{"formula": "SrMg2Ga6", "sg": "Immm", "xc": "r²SCAN", "Sr 4d projected DOS at the Fermi level (states/eV per Sr atom)": 0.20, "Ga 4s projected DOS at the Fermi level (states/eV per Ga atom)": 0.025, "Ga 4p projected DOS at the Fermi level (states/eV per Ga atom)": 0.31}
{"formula": "AlBNAs", "sg": "Pmm2", "case": "at the lattice parameters of AlBNP", "xc": "HSE06", "min. optical phonon freq. at Γ (imag. as negative) [cm⁻¹]": 213.4}
{"formula": "Li4Ge2Si3O12", "sg": "R-3c", "xc": "r²SCAN", "volumetric mass density [g/cm^3]": 3.46, "decomposition energy ΔEd (compound minus competing phases) [meV atom⁻¹]": 80, "cohesive energy of the solid [eV/atom]": 5.40}
{"formula": "KNaMoF6", "sg": "P-31c", "xc": "r2SCAN+U", "minimum molybdenum–fluorine bond distance d_min [Å]": 1.97, "minimum sodium–fluorine bond distance d_min [Å]": 2.30, "minimum potassium–fluorine bond distance d_min [Å]": 2.66}
{"formula": "UHg2", "sg": "P6/mmm", "xc": "r²SCAN", "N(EF) with SOC [per eV per atom]": 0.51}
{"formula": "Rb2U2PuTe6", "sg": "C2/m", "xc": "r2SCAN+rVV10", "minimum uranium–tellurium bond distance d_min [Å]": 3.11, "minimum plutonium–tellurium bond distance d_min [Å]": 3.15, "minimum rubidium–tellurium bond distance d_min [Å]": 3.63}
{"formula": "AgCrTe2", "sg": "R-3m", "case": "(10-10) surface, 5.7 Å thick film", "xc": "r2SCAN+rVV10", "electron work function [eV]": 5.1}
{"formula": "GaSc2N3", "sg": "Cmcm", "case": "(100)-plane biaxial strain: -1.5%", "xc": "PET-OMAD-S+D3(BJ) (machine-learned potential)", "atomic volume [Å³ per atom]": 12}
{"formula": "amorphous Hf46La39Ta15 oxide", "xc": "r2SCAN+rVV10", "remark": "a learned potential made the glass; this method failed its lab check; its conductivities tend to be low", "diffuson thermal conductivity (Allen-Feldman) at 300 K [W/(m·K)]": 0.742, "300 K thermal diffusivity [mm²/s]": 0.321}
{"formula": "Ni(IO3)2·2H2O", "sg": "Pbca", "xc": "r2SCAN+rVV10", "absolute value of the spin moment μS at the Ni site (SOC included) [Bohr magnetons]": 1.66}
{"formula": "YPtIn6", "sg": "P4/mmm", "xc": "r²SCAN", "ε″ (interband, 3 eV)": 17, "ε″ (interband, 5 eV)": 4.9}
{"formula": "Zr3Ge3N8", "sg": "R-3m", "xc": "PET-MAD-S 1.6 (machine-learned potential)", "min. optical phonon freq. at Γ (imag. as negative) [cm⁻¹]": 117.5, "orientation-averaged phonon thermal conductivity at 300 K [W/(m·K)]": 7.235, "phonon thermal conductivity perpendicular to the c-axis at 300 K [W/(m·K)]": 5.716, "κL along the c axis at 300 K [W/(m·K)]": 10.27, "Tr(κL)/3 at 300 K with zero isotopic mass variance [W/(m·K)]": 7.308}
{"formula": "AgTaO2F2", "sg": "P21/m", "xc": "r²SCAN", "low-frequency dielectric constant": 13}
{"formula": "SrMg2S3", "sg": "P-3m1", "xc": "r²SCAN", "energy above the ground-state hull [meV atom⁻¹]": 76, "cohesive energy of the solid [eV/atom]": 4.21, "volumetric mass density [g/cm^3]": 3.11}
{"formula": "ordered AlP0.2Sb0.8", "sg": "R3m", "xc": "PET-OMat-S (machine-learned potential)", "min. optical phonon freq. at Γ (imag. as negative) [cm⁻¹]": 38.39}
{"formula": "PtSnWS6", "sg": "C2", "xc": "rev-vdW-DF2", "atomic volume [Å³ per atom]": 21}
{"formula": "In4Te3", "sg": "Pnnm", "case": "n-type conduction", "xc": "r2SCAN+SOC", "remark": "The undoped crystal's own electrons and holes change the coefficient by 10 μV/K or more up to 10¹⁸ per cm³ at 600 K and up to 10¹⁹ at 900 K, and the second set's often at heavier doping and lower temperature too. Those values hang on the gap, and on giving electrons and holes the same relaxation time. r2SCAN usually makes a gap too narrow. HSE06 gives these bands a gap of 0.44 eV", "maximum power factor divided by relaxation time at 300 K with a Seebeck coefficient magnitude of at least 100 μV/K [×10¹⁰ W/(m K² s)]": 8.8}
{"formula": "HfTaO4", "sg": "P4/nmm", "xc": "PBEsol", "atomic volume [Å³ per atom]": 10}
{"formula": "In2Al2P3As", "sg": "P-4m2", "case": "+1.5% uniaxial strain along [110]", "xc": "GFN1-xTB (tight binding)", "remark": "without LO-TO splitting", "maximum zone-center phonon frequency (no LO-TO splitting) [cm⁻¹]": 365}
{"formula": "LaIrSn", "sg": "P-62m", "xc": "r²SCAN", "ratio of the second-largest to the largest principal plasma energy": 0.90, "solar absorptance of a flat surface [%]": 50, "luminous transmittance in daylight (10 nm film) [%]": 24, "−ε1/ε2 at 633 nm": 0.00, "reflectance R at λ = 633 nm [%]": 49, "polarised reflectance contrast ΔR at 633 nm [points]": 7}
{"formula": "C4H8N2S2", "sg": "C2/c", "case": "P = 4 GPa", "xc": "HSE06+BSE", "exciton binding energy (lowest direct state) [eV]": 1.242, "photon energy of the first optically allowed exciton resonance [eV]": 4.206, "RI at 589 nm (incl. excitons)": 2.072}
{"formula": "SrNbVO6", "sg": "P3", "case": "holes", "xc": "HSE06+SOC", "S (300 K, doping 1e+18 cm⁻³) [μV/K]": 790, "S (300 K, doping 1e+19 cm⁻³) [μV/K]": 592, "S (300 K, doping 1e+20 cm⁻³) [μV/K]": 395, "S (300 K, doping 1e+21 cm⁻³) [μV/K]": 205}
{"formula": "Fe3Pd", "sg": "Fm-3m", "xc": "r²SCAN", "shear modulus G [GPa]": 67, "elastic modulus [GPa]": 180}
{"formula": "ZrNi5", "sg": "P6/mmm", "xc": "r²SCAN", "plasma energy [eV]": 4.13, "RMS Fermi velocity [×10⁵ m/s]": 3.13, "ρλ [×10⁻¹⁶ Ω m²]": 10.1, "minimum plasma energy ħω_p [eV]": 3.86, "Drude plasma energy (maximum over directions) [eV]": 4.61, "ρλ product along the best axis [×10⁻¹⁶ Ω m²]": 7.86}